Simulation summary

SevenNet-l3i5 (machine-learned potential) run on Sr2HfZrO6 in No. 51 finished: unit cell volume = 283.0 Å³, number of formula units Z = 2
r²SCAN run on CsZrCl3 in No. 187 finished: unit cell volume (10 atoms) = 295.5 Å³, volume per atom = 29.55 Å³
r2SCAN+rVV10 run on Na2LiSb in No. 216 finished: unit cell volume = 362.6 Å³, number of atoms in the cell = 16, volume per atom = 22.66 Å³
GGA-PBE run on Pr5Ni6In11 in No. 65 finished: unit cell volume = 963.2 Å³, number of atoms in the cell = 44
GGA-PBEsol run on Cr2Pt2N in No. 194 finished: unit cell volume (Z = 2) = 114.2 Å³, volume per atom = 11.42 Å³
r²SCAN run on Ba2Ca2BiTe2Br in No. 139 finished: unit cell volume = 623.6 Å³, number of formula units Z = 2
MS2 run on PbS in No. 194 finished: unit cell volume (4 atoms) = 128.5 Å³, volume per atom = 32.12 Å³
GGA-PBEsol run on Ni2Ge in No. 189 finished: unit cell volume (9 atoms) = 104.2 Å³
HSE run on Ba2Sr2AsSbBr2 in No. 10 finished: unit cell volume (Z = 1) = 309.3 Å³
r2SCAN+rVV10 run on TeCl4 in No. 141 finished: unit cell volume (20 atoms) = 488.2 Å³
r²SCAN run on SrC2-II in C2/c finished: unit cell volume = 231.1 Å³, number of atoms in the cell = 12
HSE run on NbAu2Ga in No. 65 finished: unit cell volume (8 atoms) = 136.3 Å³